r2SCAN meta-GGA gives TaLi7O6 (R3, rhombohedral) a lowest optical-branch frequency at the BZ center (negative for an imaginary mode) of 188.4 cm-1, an average high-frequency dielectric constant of 3.236, a directionally averaged long-wavelength refractive index of 1.799 and a refractive index difference n_e − n_o of 0.039.
r²SCAN+rVV10 predicts that IrSbSe4 (C2/m, monoclinic) has a density of 7.30 g/cm^3, a decomposition energy (negative if stable) of -20 meV atom⁻¹ and a cohesion energy of 3.89 eV/atom.
PET-OMat-S (machine-learned potential) predicts that AgMoTiHf (P4mm, tetragonal) has a lowest optical-branch frequency at the BZ center (negative for an imaginary mode) of 93.67 cm-1.
r2SCAN meta-GGA gives In4Au3Ba (P4/mmm, tetragonal) an unscreened Drude ħω_p of 5.63 eV, a minimum unscreened ħω_p over polarizations of 4.41 eV, a lowest bulk plasmon energy of 10.65 eV, a localised surface plasmon Q factor (−ε_1/ε_2) for 633 nm light of 0.78, an absorptance averaged over the solar spectrum in the opaque limit of 31 % and a VLT (10 nm film) of 28 %.
HSE06+SOC gives In0.3125Ga0.6875As/Al0.1875Ga0.8125As on GaAs(001) a barrier height for electrons going from In0.3125Ga0.6875As to Al0.1875Ga0.8125As of 0.414 eV, a barrier height for holes going from In0.3125Ga0.6875As to Al0.1875Ga0.8125As of 0.242 eV, a computed band gap of In0.3125Ga0.6875As of 0.878 eV and a computed band gap of Al0.1875Ga0.8125As of 1.534 eV.
DD-r²SCANH with spin-orbit coupling gives CaHI (P4/nmm) a computed VBM–CBM gap of 4.85 eV.
DFT (PBEsol) gives Nb3W5 (Pm, monoclinic) a formation energy per atom of 0.12 eV/atom.
r²SCAN+rVV10 shifted to the HSE06 gap gives C5H6AgN3O3 (P1) a refractive index nearly perpendicular to (100) at a wavelength of 589 nm of 1.62, an index of refraction at 54° to the b-axis for a wavelength of 589 nm of 1.92 and a 589 nm refractive index for polarization 35° off the c-axis of 2.01.
HSE06+SOC predicts that Ir5Ta4Sb5 (I-4, tetragonal) has an undoped conductivity σ along lattice vector a divided by scattering time τ at 900 K of 0.00069 ×10¹⁸ per Ω m s and a relaxation-time-normalized electrical conductivity of the undoped crystal parallel to the c axis at 900 K of 0.0015 ×10¹⁸ per Ω m s.
DFT (PBEsol) gives In7Cu3 (Im-3m, cubic) an average DOS within approximately ±0.4 eV of the Fermi level of 0.393 states/eV per atom.
r2SCAN meta-GGA predicts that Pt3LaSi (P4mm, tetragonal) has an interband ε_2 at 3 eV of 13 and an interband ε_2 at 5 eV of 6.7.
SevenNet-0 (machine-learned potential) predicts that CdAg2O4 (I4_1/a, tetragonal) has an elastic stiffness coefficient c44 of 37.38 GPa, a polycrystalline Poisson's ratio ν (Hill average) of 0.325, a longitudinal sound velocity v_l (polycrystalline) of 4.615 km s⁻¹, a polycrystalline transverse sound velocity of 2.352 km s⁻¹ and a Debye temperature Θ_D from the average sound velocity of 334.8 K.